DFT results

- Ti2WO6 (P21/c): r2SCAN+U crystallographic density D_x 6.37 g/cc, ΔE vs. competing phases 14 meV per atom
- ReMoB4 (P-6m2): r²SCAN crystallographic density D_x 9.71 g/cc, ΔE vs. competing phases 57 meV per atom, cohesive energy E_c 6.72 eV/atom, density of states at the Fermi level 0.28 per eV per atom